DFT results

formula & space group & functional & result \\
\hline
rhombohedral VNi$_3$Se$_3$S & R3m, No. 160 & r2SCAN & elastic constant (C11) 79.4 GPa; elastic constant (C12) 33.0 GPa; elastic constant (C13) 31.1 GPa; elastic constant (C33) 66.4 GPa; elastic constant (C44) 27.5 GPa; elastic constant (C14) 7.8 GPa \\
Ta2CoIr5 & Amm2 & r2SCAN & elastic constant (C44) 175 GPa; elastic constant (C55) 147 GPa; elastic constant (C66) 155 GPa \\
tetragonal Ca-Y-Zn-In compound CaYZnIn & P4mm, No. 99 & r2SCAN & elastic constant (C11) 72.1 GPa; elastic constant (C12) 33.7 GPa; elastic constant (C13) 37.7 GPa; elastic constant (C33) 73.1 GPa; elastic constant (C44) 42.8 GPa; elastic constant (C66) 46.8 GPa \\
tetragonal ordered CaPt$_2$Sn$_{0.5}$Ge$_{1.5}$ & P-4m2, No. 115 & r2SCAN & elastic constant (C11) 148 GPa; elastic constant (C12) 70.9 GPa; elastic constant (C13) 112 GPa; elastic constant (C33) 172 GPa; elastic constant (C44) 33.0 GPa; elastic constant (C66) 8.0 GPa \\